compound & method & remark & conduction offset (film less substrate) [eV] \\
\hline
F-43m ZnS(110) on F-43m BeSe(110) & r2SCAN+rVV10 with dielectric-dependent hybrid r2SCAN band edges & this method missed its lab check & -0.50 \\
R-3m GeSb2Te4(0001) on F-43m ZnTe(111)B & r2SCAN+rVV10 with HSE06 band edges & - & -2.05 \\
copper gallium telluride (110)/gallium antimonide (110) heterostructure & HSE & this method missed its lab check & 0.25 \\
gallium phosphide (110)/zinc selenide (110) heterostructure & HSE & this method missed its lab check & 0.26 \\